Computed values

- CoF₃ (Pm-3m, No. 221): r²SCAN (remark: another spin order may be lower) magnetic moment per formula unit 4.0 μB
- La₂Co₃Sn (R-3m, No. 166): r²SCAN magnetic moment per formula unit 3.79 μB